Calculated properties

B2AsN (space group P-4m2)
functional: GFN1-xTB (tight binding)
volume of the conventional unit cell (Z = 1): 38.25 Å³

LuHfZr2N4 (space group P2/m)
functional: HSE06
volume of the unit cell (8 atoms): 96.68 Å³